First-principles data

Ni1 Pd2 Rh1 in P4/mmm, #123
functional: DFT-r2SCAN
formation energy: 0.06 eV/atom

C3 N6 Y2 in C2/m, #12, calcium on the yttrium site (CaY)
functional: r2SCAN with HSE06 band edges
remark: further charges may be stable
unpaired electrons (charge 0): 1
unpaired electrons (charge -1): 0.00

Ba3 Sn2 in P43212, #96
functional: DFT-r2SCAN
electron Frohlich coupling: 0.662
electron polaron binding: 7.7 meV
electron polaron mass: 1.1 m_e
mean longitudinal polar phonon: 12 meV

Ga6 N1 Zr10 in P-31m, #162
functional: DFT-r2SCAN
permittivity at 633 nm (ε1): 3.3
permittivity at 633 nm (ε2): 19

Ag1 Cu6 Ir1 in P4/mmm, #123, magnesium on the silver site (MgAg), 1 out of 4
functional: DFT-HSE06
density of states within about 0.4 eV of the Fermi level: 0.300 states/eV per atom

SnAs4Te7 in P-3m1, holes
functional: HSE06 with spin–orbit coupling
Seebeck coefficient at 900 K (doping 1e+19 per cm³): 38 μV/K
Seebeck coefficient at 900 K (doping 1e+20 per cm³): 163 μV/K

Ba1 F3(001) surface in Pmmn, #59, top layer 2 F, then Ba
functional: DFT-r2SCAN
surface energy: 0.35 J/m2

Al1 Ba1 Ca1 Mg1 in F-43m, #216
functional: DFT-r2SCAN
mean Bader basin volume (Ba): 31.1 Å³
mean Bader basin volume (Ca): 18.0 Å³
mean Bader basin volume (Mg): 34.5 Å³
mean Bader basin volume (Al): 48.5 Å³

TlYGeBr6 in P312
functional: r2SCAN+rVV10
quadrupole coupling size (Ge): 1.38 MHz
highest NQR line (Ge): 0.230 MHz
field gradient Vzz (Br): -13.3 ×10²¹ V/m²
field gradient's asymmetry (Br): 0.72
quadrupole coupling size (Br): 99.3 MHz
highest NQR line (Br): 53.8 MHz

BaTa2O6 in P-31m
functional: DFT-r2SCAN
electron effective mass: 5.30 m_e

Ra3Ti2O7 in I4/mmm, no spin
functional: DFT-r2SCAN
theoretical least direct gap: 2.21 eV

Nb6WRh in I4/mmm
functional: DFT-r2SCAN
volume: 17.2 Å³/atom

Ir1 Ru3 in Imm2, #44
functional: DFT-PBEsol
density of states within about 0.4 eV of the Fermi level: 0.821 states/eV per atom
highest zone-centre vibration of the computed cell: 255.9 cm⁻¹
energy of mixing from Ru and Ir in the P63/mmc structure: -65.80 meV/atom

Ba1 Cu1 S4 Ta1 in P21/m, #11
functional: r2SCAN+rVV10
density: 4.95 g/cm³

SrCoSbO5 in C2/c
functional: r2SCAN+U
formation energy: -2.00 eV/atom

hexagonal Ti2AlC(0001)/cubic C(111), coincidence cell 3
functional: r2SCAN+rVV10
shortest distance across: 2.08 Å